r²SCAN run on Pt9B (space group No. 162) finished: mass per unit volume = 20.01 g/cc, E_coh = 5.79 eV atom⁻¹, total DOS at the Fermi energy = 1.15 per eV per atom
r²SCAN run on Cs2HfTe3 (space group Cmcm) finished: mass per unit volume = 5.02 g/cc, E_coh = 3.67 eV atom⁻¹
r²SCAN run on BaMg2O3 (space group No. 139) finished: mass per unit volume = 4.87 g/cc, energy above the convex hull of competing phases = 68 meV atom⁻¹, E_coh = 5.16 eV atom⁻¹
r2SCAN+U+rVV10 run on MnFeO3 (space group No. 2) finished: mass per unit volume = 5.21 g/cc, energy above the convex hull of competing phases = 18 meV atom⁻¹; vs expt.: MnFeO3 (bixbyite, Ia-3): density = 5.032 g/cm³ (X-ray)